## tetragonal Ca2Ni3IrAs4 in P-4m2
DFT (r2SCAN) results
Ca 3d PDOS at E_F (states/eV/Ca atom): 0.29
Ni 3d PDOS at E_F (states/eV/Ni atom): 0.55
Ir 5d PDOS at E_F (states/eV/Ir atom): 0.89
As 4s PDOS at E_F (states/eV/As atom): 0.057
As 4p PDOS at E_F (states/eV/As atom): 0.39

## tetragonal ordered Mg0.5Cd0.25Zn0.25O in I-42m
DFT (r2SCAN) results
remark: signs depend on the cell's orientation
r41 (ionic): -0.69 pm/V
r63 (ionic): -0.53 pm/V

## tetragonal TaMoC in P4/nmm
PBEsol with spin–orbit coupling results
ρ_a(300 K): 27 μΩ-cm
c-axis resistivity at 300 K: 33 μΩ-cm

## Hf2ZrPd4Ge2Si2 in Immm
PBEsol+DMFT results
maximum dynamically screened moment of a d shell in the paramagnetic state: 0.025 μB
largest instantaneous d-shell magnetic moment: 0.781 μB
quasiparticle mass enhancement factor m*/m_b: 1.012

## Co3PtN in Pm-3m
DFT (r2SCAN) results
interband imaginary permittivity ε″ at 0.5 eV: 32
interband imaginary permittivity ε″ at 0.75 eV: 36
interband imaginary permittivity ε″ at 1 eV: 33
interband imaginary permittivity ε″ at 1.25 eV: 30
interband imaginary permittivity ε″ at 1.5 eV: 28
interband imaginary permittivity ε″ at 2 eV: 26

## tetragonal strontium magnesium molybdenum oxide, hole carriers
HSE06 with spin–orbit coupling results
Seebeck coefficient (1e+18 cm⁻³ doping, 600 K): 804 μV/K
Seebeck coefficient (1e+19 cm⁻³ doping, 600 K): 606 μV/K
Seebeck coefficient (1e+20 cm⁻³ doping, 600 K): 407 μV/K
Seebeck coefficient (1e+21 cm⁻³ doping, 600 K): 212 μV/K

## BeZnGa4SnGeP8 in P-42m
DFT (r2SCAN) results
shear modulus of elasticity: 57 GPa
tensile modulus: 139 GPa

## tetragonal SrAu4Zn2 in I4/mmm
DFT (r2SCAN) results
N(E_F): 0.25 per eV per atom

## orthorhombic Sc3CoAg in Fmmm
DFT (r2SCAN) results
unscreened plasma frequency: 2.33 eV
rms band velocity at the Fermi level: 2.63 ×10⁵ m/s
ρ_0λ product: 25.3 ×10⁻¹⁶ Ω m²
lowest plasma frequency ω_p: 1.97 eV
maximum plasma energy ħω_p: 2.61 eV
product of bulk resistivity and mean free path (ρ_0λ) along the optimal axis: 22.4 ×10⁻¹⁶ Ω m²

## FeNi9Cu2 in P4/mmm, -2.4% uniaxial strain along [001]
PET-OMat-S (machine-learned potential) results
V/N: 10.9 A^3/atom

## monoclinic xenon(II) fluoride nitrate (XeNO3F) in P2_1/c
r2SCAN+rVV10 results
distance between the nearest nitrogen and oxygen atoms: 1.21 angstrom
distance between the nearest xenon and fluorine atoms: 2.02 angstrom

## monoclinic LaCeBr5 in P2_1/m
r2SCAN+U results
E_form: -2.21 eV atom⁻¹

## Sc6RuPd in I4/mmm
DFT (r2SCAN) results
unscreened Drude plasma frequency ħω_p: 2.91 eV
minimum unscreened plasma energy over polarizations: 1.93 eV
lowest plasmon energy ħω_pl: 12.38 eV
solar absorptance at zero transmittance: 46 %
T_lum (film thickness 10 nm): 36 %
hyperbolic window width: 0.00 eV

## orthorhombic Ni3VTe2S2 in Cmm2
DFT (r2SCAN) results
electron occupation of the 3d subshell per nickel atom: 8.8
centroid of the occupied Ni 3d PDOS (E_F = 0): -1.83 eV
electron occupation of the 3d subshell per vanadium atom: 4.1
centroid of the occupied V 3d PDOS (E_F = 0): -2.34 eV
electron occupation of the 5s subshell per tellurium atom: 1.8
centroid of the occupied Te 5s PDOS (E_F = 0): -11.78 eV

## monoclinic Ba4SrIr in C2/c
DFT (r2SCAN) results
Ir magnetic moment: 0.03 μB

## ZnBeS2 in P-4m2, electrons
HSE06 with spin–orbit coupling results
Seebeck coefficient (1e+18 cm⁻³ doping, 300 K): -472 μV/K
Seebeck coefficient (1e+19 cm⁻³ doping, 300 K): -280 μV/K
Seebeck coefficient (1e+20 cm⁻³ doping, 300 K): -123 μV/K
Seebeck coefficient (1e+21 cm⁻³ doping, 300 K): -33 μV/K